Calculated properties

Task: estimate the r2SCAN meta-GGA result for CaPb(AsO4)2 (I-4m2, #119).
Answer: volume of the unit cell (Z = 2) 312.0 Å³

Q: What does SCAN give for half-Heusler TaPtGa?
A: The unit-cell volume (Z = 4) is 211.9 Å³ and the volume per atom is 17.66 Å³.

Q: What does PBE0 give for CsCu2I3 (Cmcm, #63)?
A: The unit cell volume (24 atoms) is 909.6 Å³.

Q: What does DFT (PBE) give for Pt (Fm-3m)?
A: The unit-cell volume (4 atoms) is 62.30 Å³.

Q: What does PET-MAD-S 1.6 (machine-learned potential) give for Nb5MoC3As3 (P3m1)?
A: The unit-cell volume (Z = 1) is 169.0 Å³.

Q: What does r2SCAN meta-GGA give for Ta2W2Ag (I4/mmm)?
A: The unit cell volume is 170.6 Å³ and the number of atoms in the cell is 10.

Q: What does DFT-LDA give for PtPdSi2 (P2_1/m, #11)?
A: The volume of the conventional unit cell (Z = 2) is 116.4 Å³.

Q: What does rMS-RPBEl give for InAl5P4Bi2 (P3m1, #156)?
A: The volume of the unit cell is 299.3 Å³ and the number of formula units Z is 1.